## NaSr2SbS4 (Cm), wavelength: 580, thickness: 500, diameter: 5, bias: 0, gap: HSE06, bands: semilocal
AMSET (on r2SCAN's bands) results
electron mobility in the photodiode: 50.4 cm²/Vs
μp in the photodiode: 27.9 cm²/Vs